Calculated properties

m-HfO2, (F_i + C_O) complex
functional: r²SCAN
remark: C_O–F_i(+4) can rearrange into a lower defect; C_O–F_i(+3) can rearrange into a lower defect; C_O–F_i can rearrange into a lower defect
E(+4/+3) - E_VBM: 1.08 eV

h-BN in P63/mmc, interstitial H next to interstitial H
functional: PBE0
E(0/-2) - E_VBM: 5.26 eV